DFT results

cubic ZnCu2Zr (space group Fm-3m), dilute solid solution of tin
functional: r2SCAN
remark: it replaces Zn
heat of solution at saturation: 0.18 eV
change of volume: 6.9 Å³ per solute atom

tetragonal GaP (space group P42/mnm)
functional: r2SCAN
lattice constant a: 6.655 Å
lattice constant c: 3.859 Å
density: 3.913 g/cm³
mean distance to the nearest neighbour: 2.342 Å
mean distance from Ga to its 4 nearest neighbours: 2.366 Å
experiment: GaP (F-43m): density = 4.1297 g/cm³ (single crystal, 300 K)